Computed values

| Compound | System | Method | Remark | Result |
|---|---|---|---|---|
| glassy zirconium-aluminum-oxygen (18.2 at.% Zr, 18.2 at.% Al and 63.6 at.% O) | holes trapped by the film itself | HSE | this method missed its lab check; a learned potential made the glass; only 2 of 6 sites gave a value | standard deviation over sites of the vertical charge transition level above the VBM, charge +2 to +1 0.45 eV |
| glassy hafnium-oxygen (33.3 at.% Hf and 66.7 at.% O) | Bi_Hf | HSE | this method missed its lab check; a learned potential made the glass | standard deviation over sites of the vertical charge transition level above the VBM, charge +1 to 0 0.09 eV; standard deviation over sites of the vertical charge transition level above the VBM, charge 0 to +1 0.25 eV; standard deviation over sites of the vertical charge transition level above the VBM, charge 0 to -1 0.18 eV; standard deviation over sites of the vertical charge transition level above the VBM, charge -1 to 0 0.11 eV; standard deviation over sites of the vertical charge transition level above the VBM, charge -2 to -1 0.48 eV |
| glassy lanthanum-aluminum-oxygen (20 at.% La, 20 at.% Al and 60 at.% O) | As_Al | HSE | this method missed its lab check; a learned potential made the glass | standard deviation over sites of the vertical charge transition level above the VBM, charge +1 to +2 0.20 eV; standard deviation over sites of the vertical charge transition level above the VBM, charge +1 to 0 0.21 eV; standard deviation over sites of the vertical charge transition level above the VBM, charge -1 to 0 0.66 eV |
| amorphous Ta2O5 | S on Ta's site | HSE | this method missed its lab check; a learned potential made the glass | standard deviation over sites of the vertical charge transition level above the VBM, charge 0 to -1 0.21 eV; standard deviation over sites of the vertical charge transition level above the VBM, charge -1 to 0 0.13 eV |